{"formula": "UTiO₅", "sg": "C2/c", "xc": "r²SCAN+rVV10", "mean atomic volume [Å³ per atom]": 12.9}
{"formula": "Cs₃LiPb₄", "sg": "Cmcm", "xc": "DFT (PBE)", "mean atomic volume [Å³ per atom]": 49.2}